Q: What does r2SCAN+rVV10 give for Sb2Se3 (P21/m)?
A: The energy above the convex hull of competing phases is 23 meV per atom.

Q: What does r2SCAN+rVV10 give for MgRhBi (Pnma) (remark: with spin-orbit coupling)?
A: The energy above the convex hull of competing phases is 141 meV per atom.

Task: estimate the r²SCAN result for CrZrVTe4 (Cm) (remark: with spin-orbit coupling).
Answer: energy above the convex hull of competing phases 51 meV per atom